Simulation summary

[r2SCAN+U] Cs3MnO4 (#44): mass per unit volume = 4.58 g/cm³
[DFT-r2SCAN] TlYb3 (#221): mass per unit volume = 10.35 g/cm³, E_coh per atom = 2.32 eV/atom, density of states at the Fermi energy = 2.02 per eV per atom